First-principles data

ScMn2Ga4 (space group I4/mmm) was studied in r2SCAN meta-GGA, where its cell volume V (Z = 2) equals 218.0 Å³.
Er4Mg3Mo (space group I4/mmm) was studied in r2SCAN meta-GGA, where its conventional cell volume (32 atoms) equals 796.5 Å³.
BaZrTeO6 (space group P312) was studied in r2SCAN meta-GGA, where its unit cell volume (9 atoms) equals 145.9 Å³ and its volume per atom equals 16.21 Å³.
ThOF2 (space group P63/m) was studied in r2SCAN meta-GGA, where its unit-cell volume (24 atoms) equals 371.3 Å³.